compound; symmetry; system; functional; remark; result
Ag4InGa2; Cmmm; -; DFT (r2SCAN); -; bulk resistivity times mean free path along the axis where the product is largest 12.8 ×10⁻¹⁶ Ω m²
Pu3ScNa4Se8; No. 166; -; r2SCAN+rVV10; -; me* in the ab plane 5.7 mₑ
LaSn3(100) on top of monoclinic HfO2(11-1); -; -; r2SCAN+rVV10; -; "shortest film–substrate distance 2.55 Å; interface dipole Δ -0.155 eV"
CsInTe; P3m1; -; DFT (r2SCAN); -; "harmonic mean of the directional hole effective masses 0.684 mₑ; highest Γ-point phonon frequency of the simulation cell 127.8 cm^-1"
Sn3Ba2; No. 64; -; DFT (r2SCAN); -; "elastic constant C44 20.7 GPa; elastic constant C55 16.9 GPa; elastic constant C66 22.7 GPa"
Ir2NiW; No. 47; -; DFT (r2SCAN); -; "minimum Ir–Ir interatomic distance 2.60 Å; nearest-neighbour bond length d(Ni–Ir) 2.64 Å; nearest-neighbour bond length d(W–Ir) 2.70 Å"
c-zirconium(IV) nitride; No. 220; -; DFT (r2SCAN); signs depend on the cell's orientation; electronic contribution to the Pockels coefficient r41 -0.13 pm/V
Zr2Nb5In; P4/mmm; -; DFT (r2SCAN); -; "r2SCAN logarithmically averaged phonon energy ħω_log 12.4 meV; intrinsic London penetration depth calculated with r²SCAN 56 nm; intrinsic coherence length ξ0 from r²SCAN 20 nm; superconducting gap variation over the Fermi surface (r2SCAN) 40 %; λep⟨(ħω)²⟩ with the r²SCAN functional 296 meV²"
Be2CdS3; No. 9; -; MS0; doubtful: it includes the strain energy of another functional's geometry; ΔHf -1.0 eV/atom
Zn2HfSc3; No. 123; -; DFT (r2SCAN); -; "elastic constant C11 135 GPa; elastic constant C12 42.7 GPa; elastic constant C13 67.1 GPa; elastic constant C33 109 GPa; elastic constant C44 79.1 GPa; elastic constant C66 51.9 GPa"
Cr2Na3H9; No. 164; -; DFT (r2SCAN); -; "TN 170 K; T_ord (mean field) 343 K; Weiss temperature θW -351 K; magnon energy bandwidth 60 meV; maximum magnon velocity 19 km/s; minimum spin-wave velocity 8.7 km/s"
BaCu2SnS4; P3121; Ho on Cu's site; r2SCAN with HSE06 band edges; further charges may be stable; "zero-phonon energy for electron capture at a centre of charge +1 1.05 eV; relaxation energy for electron capture in charge state +1 1.16 eV; mean phonon energy Eph for capture of an electron by the +1 charge state 11 meV; lower limit of the Huang-Rhys parameter for electron capture at q = +1 101.1; classical barrier height Eb for radiationless electron capture at defect charge +1 0.00 eV"